Computed values

Task: estimate the r2SCAN result for Ca2Ni3 (#64).
Answer: ε′(633 nm) -1.2 and imaginary part of the dielectric function at 633 nm 19